Computed values

HP2-S₂Si (P2₁/c), substitutional Cl impurity at the S site (ClS), lattice site 4e (0.41, 0.14, 0.58), growth environment where the defect forms most readily
functional: r2SCAN with HSE06 band edges
formation energy in the +1 charge state with the Fermi level at the valence band maximum: -0.69 eV
formation energy in the 0 charge state with the Fermi level at the valence band maximum: 1.82 eV
formation energy in the -1 charge state with the Fermi level at the valence band maximum: 4.76 eV

MgHg3S4 (P-43m), Hg on Mg's site, in the growth that favours it most
functional: r2SCAN+rVV10 with HSE06 band edges
remark: further charges may be stable
formation energy in the +3 charge state with the Fermi level at the valence band maximum: -0.27 eV
formation energy in the +2 charge state with the Fermi level at the valence band maximum: -0.32 eV
formation energy in the 0 charge state with the Fermi level at the valence band maximum: -0.05 eV